Simulation summary

r2SCAN+rVV10 run on cubic GaSb (111)B on a hexagonal WSe2 (0001) substrate, fit 2 finished: ideal work of separation = 0.261 J/m^2, closest atomic contact across the interface = 2.82 Å, interfacial dipole = 0.454 eV
r2SCAN+rVV10 run on orthorhombic Y4C5 (010) on a fcc Au (110) substrate, fit 4 finished: ideal work of separation = 3.06 J/m^2, closest atomic contact across the interface = 2.10 Å, Φ(film) − Φ(substrate) = -1.90 eV
r2SCAN+rVV10 run on cubic RuSi (100) on a cubic BaSe (100) substrate finished: ideal work of separation = 1.58 J/m^2, closest atomic contact across the interface = 2.54 Å, interfacial dipole = 1.32 eV
r2SCAN+rVV10 run on rhombohedral TlBiTe2 (01-12) on a rhombohedral KNdS2 (10-14) substrate finished: ideal work of separation = 0.250 J/m^2, closest atomic contact across the interface = 3.50 Å, interfacial dipole = 0.278 eV
r2SCAN+rVV10 run on orthorhombic CaCl2 (110) on a cubic Si (100) substrate finished: ideal work of separation = 0.569 J/m^2, closest atomic contact across the interface = 2.30 Å, interfacial dipole = -0.233 eV
r2SCAN+rVV10 run on Au2S bilayer (remark: this method failed a lab check: work of separation) finished: W_sep = 0.360 J/m^2
r2SCAN+rVV10 run on α-Pt2Si (112) on a tetragonal Pd4Se (100) substrate finished: ideal work of separation = 3.48 J/m^2, closest atomic contact across the interface = 2.27 Å
r2SCAN+rVV10 run on cubic TiN (100) on a trigonal Sb2Te (0001) substrate finished: ideal work of separation = 0.63 J/m^2, closest atomic contact across the interface = 3.02 Å, Φ(film) − Φ(substrate) = -1.51 eV
r2SCAN+rVV10 run on bcc Li (110) on a hexagonal NbN (10-10) substrate finished: ideal work of separation = 2.20 J/m^2, closest atomic contact across the interface = 2.15 Å, Φ(film) − Φ(substrate) = -2.37 eV
r2SCAN+rVV10 run on tetragonal BaNb7O9 (001) on a body-centered tetragonal In (001) substrate finished: ideal work of separation = 0.830 J/m^2, closest atomic contact across the interface = 2.81 Å, Φ(film) − Φ(substrate) = -1.11 eV
r2SCAN+rVV10 run on Pm-3m ScF3(110) on Fm-3m LiF(100), fit 2 finished: ideal work of separation = 0.422 J/m^2, closest atomic contact across the interface = 1.84 Å, interfacial dipole = 3.72 eV
r2SCAN+rVV10 run on tetragonal TeO2 (100) on a tetragonal MgF2 (100) substrate, fit 2 finished: ideal work of separation = 0.177 J/m^2, closest atomic contact across the interface = 2.72 Å, interfacial dipole = -0.0238 eV
r2SCAN+rVV10 run on tetragonal Pd4S (100) on an orthorhombic Sb2S3 (100) substrate (remark: this method failed a lab check: work of separation) finished: ideal work of separation = 1.52 J/m^2
r2SCAN+rVV10 run on hexagonal WB2 (0001) on a rhombohedral MgTiO3 (0001) substrate (remark: this method failed a lab check: work of separation) finished: ideal work of separation = 2.40 J/m^2
r2SCAN+rVV10 run on hexagonal Mg (0001) on an orthorhombic ScGe2 (010) substrate finished: ideal work of separation = 2.33 J/m^2, closest atomic contact across the interface = 2.72 Å, Φ(film) − Φ(substrate) = -1.25 eV
r2SCAN+rVV10 run on zinc-blende AlSb (110) on a cubic CdSe (110) substrate, fit 2 finished: work of separation W_sep = 0.60 J/m^2, minimum atom–atom separation across the interface = 2.43 Å, interfacial dipole = -0.04 eV
r2SCAN+rVV10 run on orthorhombic Y3TaO7 (110) on a cubic CeO2 (111) substrate finished: ideal work of separation = 2.31 J/m^2, closest atomic contact across the interface = 2.18 Å, interfacial dipole = -0.52 eV
r2SCAN+rVV10 run on monoclinic AlGa3N4 (010) [wurtzite (11-20)] on a cubic CuBr (110) substrate finished: ideal work of separation = 0.82 J/m^2, closest atomic contact across the interface = 1.88 Å, interfacial dipole = -0.48 eV
r2SCAN+rVV10 run on monoclinic Pb2O3 (10-1) on an orthorhombic MgB4 (001) substrate finished: ideal work of separation = 3.80 J/m^2, closest atomic contact across the interface = 1.40 Å, interfacial dipole = 0.800 eV
r2SCAN+rVV10 run on Sc (0001) on top of LaScO3 (001) (orthorhombic perovskite type) (remark: this method failed a lab check: a work of adhesion's change between two substrates) finished: ideal work of separation = 2.13 J/m^2, work of adhesion (capped at twice the metal surface energy) = 2.13 J/m^2, contact angle = 64.9 °
r2SCAN+rVV10 run on tetragonal YSi2 (001) on a kesterite Cu2ZnGeTe4 (001) substrate (remark: this method failed a lab check: work of separation) finished: ideal work of separation = 1.05 J/m^2
r2SCAN+rVV10 run on cubic ZrB12 (111) on a rhombohedral Al4C3 (0001) substrate (remark: this method failed a lab check: work of separation) finished: ideal work of separation = 1.22 J/m^2
r2SCAN+rVV10 run on tetragonal ZnSiAs2 (110) on a cubic GaAs (110) substrate finished: ideal work of separation = 1.71 J/m^2, closest atomic contact across the interface = 2.39 Å, interfacial dipole = 0.104 eV
r2SCAN+rVV10 run on cubic Ba2MgWO6 (110) on a fluorite-type HgF2 (110) substrate finished: ideal work of separation = 1.57 J/m^2, closest atomic contact across the interface = 1.98 Å
r2SCAN+rVV10 run on rock-salt MgO (100) on a monoclinic Ag2SiS3 (001) substrate finished: ideal work of separation = 0.473 J/m^2, closest atomic contact across the interface = 2.39 Å, interfacial dipole = -0.840 eV
r2SCAN+rVV10 run on tetragonal MgF2 (101) on an orthorhombic AlInN2 (110) [wurtzite (10-10)] substrate finished: ideal work of separation = 1.11 J/m^2, closest atomic contact across the interface = 1.78 Å, interfacial dipole = 0.13 eV
r2SCAN+rVV10 run on cubic ZnS (111)A on a hexagonal Si3N4 (0001) substrate finished: ideal work of separation = 1.85 J/m^2, closest atomic contact across the interface = 1.92 Å, interfacial dipole = -1.71 eV
r2SCAN+rVV10 run on rock-salt NaH (100) on a cubic SrTe (100) substrate finished: ideal work of separation = 0.41 J/m^2, closest atomic contact across the interface = 2.63 Å, interfacial dipole = -0.66 eV
r2SCAN+rVV10 run on P63/mmc La(0001) on C2/m NbAs2(001) finished: ideal work of separation = 3.81 J/m^2, closest atomic contact across the interface = 2.77 Å, Φ(film) − Φ(substrate) = -2.00 eV
r2SCAN+rVV10 run on C49 ZrSi2 (010) on a cubic BaNbO3 (100) substrate finished: ideal work of separation = 2.46 J/m^2, closest atomic contact across the interface = 2.18 Å, Φ(film) − Φ(substrate) = 0.860 eV
r2SCAN+rVV10 run on P63/mmc Nb2GaC(0001) on R-3m Ca2Pt3O8(0001) (remark: this method failed a lab check: work of separation) finished: ideal work of separation = 4.35 J/m^2
r2SCAN+rVV10 run on paraelectric BaAl2O4 (0001) on a hexagonal K3Bi (0001) substrate finished: ideal work of separation = 0.870 J/m^2, closest atomic contact across the interface = 2.54 Å, interfacial dipole = 1.42 eV